Simulation summary

With r²SCAN+rVV10, we obtain for the 155Gd Mössbauer spectrum of BaGdAgSe₃ (space group Cmcm, no. 63) an isomer shift against a source in SmPd3 (Gd) of 0.56 mm/s, a quadrupole coupling (Gd) of 2.14 mm/s, a field gradient Vzz (Gd) of 4.86 ×10²¹ V/m² and a field gradient's asymmetry (Gd) of 0.11. With r2SCAN, we obtain for the 155Gd Mössbauer spectrum of NaGdO2 (space group I41/amd) an isomer shift against a source in SmPd3 (Gd) of 0.48 mm/s, a quadrupole coupling (Gd) of -2.16 mm/s, a field gradient Vzz (Gd) of -4.91 ×10²¹ V/m² and a field gradient's asymmetry (Gd) of 0.00. With r2SCAN, we obtain for the 155Gd Mössbauer spectrum of Gd₃CCl₃ (space group I4₁32, no. 214) an isomer shift against a source in SmPd3 (Gd) of 0.54 mm/s.